KHg2 in Fd-3m, #227
functional: DFT-r2SCAN
conventional cell volume (24 atoms): 718.8 Å³
volume per atom: 29.95 Å³

SrZnSi3 in I4mm, #107
functional: DFT-HSE06
conventional cell volume (10 atoms): 194.1 Å³

V3Re3Sb2 in R32
functional: SevenNet-l3i5 (machine-learned potential)
conventional cell volume (hexagonal axes): 369.5 Å³
number of atoms in the cell: 24

Sr2InNbO6 in P4/mmm, #123
functional: SevenNet-0 (machine-learned potential)
conventional cell volume: 142.6 Å³
number of formula units Z: 1
volume per atom: 14.26 Å³

Y3Mg8 in R-3m, #166
functional: DFT-r2SCAN
conventional cell volume (hexagonal axes, 33 atoms): 822.7 Å³

CoAl2 in Fm-3m, #225
functional: EAM (force field)
conventional cell volume: 201.5 Å³
number of atoms in the cell: 12
volume per atom: 16.79 Å³

Li2Sn2Te3 in R-3m, #166
functional: r²SCANh
conventional cell volume (hexagonal axes): 601.6 Å³
number of formula units Z: 3

lanthanum cobaltite (LaCoO3) in Imma, #74
functional: DFT-PBE
conventional cell volume (Z = 4): 230.5 Å³

B2 nickel monoaluminide
functional: DFT-r2SCAN
conventional cell volume (2 atoms): 23.46 Å³
volume per atom: 11.73 Å³

yttrium monosilicide (YSi) in P2_1/m, #11
functional: BEEF-vdW
conventional cell volume: 86.13 Å³
number of atoms in the cell: 4
volume per atom: 21.53 Å³

KBe2F5 in C2
functional: r²SCAN+rVV10
conventional cell volume: 198.7 Å³
number of formula units Z: 2

Ac2Fe3Si4 in Cmcm, #63
functional: DFT-r2SCAN
conventional cell volume (36 atoms): 689.4 Å³
volume per atom: 19.15 Å³

zinc-blende cadmium selenide
functional: DFT (LDA)
conventional cell volume: 215.8 Å³
number of atoms in the cell: 8

ScSn in Cmcm, #63
functional: DFT (LDA)
conventional cell volume: 177.9 Å³
number of atoms in the cell: 8

CuPdNi2Ge2 in P4mm, #99
functional: DFT-HSE06
conventional cell volume (6 atoms): 80.35 Å³

LiZnInAsP in Pmm2, #25
functional: DFT-r2SCAN
conventional cell volume: 102.9 Å³
number of formula units Z: 1